CoNi2Rh9 [P4/mmm, no. 123]
functional: r²SCAN
mean Bader charge (Co): 0.51 e
mean Bader charge (Ni): 0.27 e
mean Bader charge (Rh): -0.12 e

SrAuZnGa2 [I-4m2, no. 119]
functional: r²SCAN
colour CIELAB (L*): 80
colour CIELAB (a*): -5
colour CIELAB (b*): 5
colour CIELAB (C*): 7

KZnInCl4 [P21/m, no. 11]
functional: r2SCAN+rVV10
energy above hull: 10 meV/atom
cohesive energy: 3.07 eV/atom
density: 3.12 g/cm³

Pr2O2Se(01-11) with an Ag(100) overlayer
functional: r2SCAN+rVV10
shortest distance across: 2.42 Å
interface dipole: 1.02 eV

La12SnGe4S28 [P1, no. 1]
functional: r²SCAN
bulk modulus: 62 GPa

Al3Sc(111)/MoSi-terminated A15-type Mo3Si(001)
functional: r2SCAN+rVV10
remark: this method failed its lab check
work of separation: 3.07 J/m²
work of adhesion (at most twice the metal's surface energy): 3.00 J/m²
contact angle: 0 degrees

SrCaZnP2 [Cmc21, no. 36], barium replacing strontium, 1 in 6
functional: HSE
calculated widest gap near the Fermi level: 1.514 eV
calculated gap between filled and empty levels: 1.514 eV

Zr3Tc2Cu [P4/mmm, no. 123]
functional: r²SCAN
field gradient Vzz (Tc): 3.78 ×10²¹ V/m²
field gradient's asymmetry (Tc): 0.00
quadrupole coupling size (Tc): 11.8 MHz
highest NQR line (Tc): 1.97 MHz
field gradient Vzz (Cu): -2.42 ×10²¹ V/m²
field gradient's asymmetry (Cu): 0.00

ScW [P4/nmm]
functional: r²SCAN
field gradient Vzz (Sc): 0.49 ×10²¹ V/m²
field gradient's asymmetry (Sc): 0.00
quadrupole coupling size (Sc): 2.62 MHz
highest NQR line (Sc): 0.562 MHz
field gradient Vzz (W): 19.6 ×10²¹ V/m²
field gradient's asymmetry (W): 0.00

Sr3Ir2As4 [C2/m, no. 12]
functional: r²SCAN
states at Fermi level with spin-orbit coupling: 0.39 per eV per atom

Na2Mg2O3 [P21/c, no. 14]
functional: r²SCAN
energy above hull: 45 meV/atom
cohesive energy: 4.25 eV/atom
density: 2.63 g/cm³

RuSb4 [C2/c, no. 15]
functional: r2SCAN+rVV10
field gradient Vzz (Ru): 3.04 ×10²¹ V/m²
field gradient's asymmetry (Ru): 0.10
quadrupole coupling size (Ru): 33.8 MHz
highest NQR line (Ru): 10.1 MHz